Computed values

Within BLYP, monoclinic diboron trisulfide (remark: it relaxed far from the starting structure) is found to have a unit cell volume of 2174 Å³ and a number of atoms in the cell of 40.
Sr2CuO2Cl in R-3m was studied in LDA, where its cell volume V (hexagonal axes) equals 358.0 Å³ and its number of formula units Z equals 3.